Simulation summary

crystal; symmetry; method; remark; result
MgVPt₂; P4/mmm; DFT-r2SCAN; -; "electrons per atom (filled shells, V 3d) 3.8; band centre from the Fermi level (filled shells, V 3d) -1.95 eV; electrons per atom (filled shells, Pt 5d) 9.1; band centre from the Fermi level (filled shells, Pt 5d) -3.86 eV"
W5Si3 on AlGaN2(10-10); -; r2SCAN with HSE06 band edges; this method failed its lab check; "electron barrier 1.31 eV; hole barrier 2.87 eV"